Simulation summary

## Sn₂AgRhBa in I-4m2, no. 119
r2SCAN results
reflectance at 450 nm: 42 %
reflectance at 550 nm: 38 %
reflectance at 633 nm: 39 %
reflectance at 650 nm: 40 %

## AgRh₂Sc₃ in P4/mmm, no. 123, (110) slab, thickness t = 6.8 Å
HSE06 results
vacuum work function: 3.8 eV

## MoSnF₆ in P-1, no. 2
r2SCAN+U results
atomic volume: 16 Å³/atom

## UAs₂ in Pnma, no. 62, +2.4% equibiaxial strain in (100)
r2SCAN results
magnetization M: 0.7 μ_B/atom

## MnCaAs₂O₇ in P2₁/c, no. 14
r2SCAN+U shifted to the HSE06 gap results
energy at which direct absorption first reaches 1 per micrometre: 4.56 eV
calculated E_onset − Eg: 0.96 eV
energy at which direct absorption first reaches 10 per micrometre: 5.82 eV
α_direct at λ = 589 nm: 0.00 per μm
photovoltaic efficiency limit of a 0.5 μm film from direct optical transitions: 0.1 %

## tetradymite-type Bi2Te2Se in R-3m, interstitial Se, in the growth that favours it most
r2SCAN+rVV10 with HSE06 band edges results
remark: further charges may be stable
energy of defect formation with the Fermi level at the gap centre: 1.63 eV

## CoCaN in P4₂/mmc, no. 131
r2SCAN shifted to the HSE06 gap results
n(0): 4.11
electronic contribution to the dielectric constant: 16.9
refractive index n (λ = 589 nm): 2.87
optical birefringence (λ → ∞): 0.563
birefringence at a wavelength of 589 nm: 1.240
energy at which direct absorption first reaches 1 per micrometre: 0.76 eV

## α-W₂YbKO₈
PBE+U results
Yb spin moment: 0.84 Bohr magnetons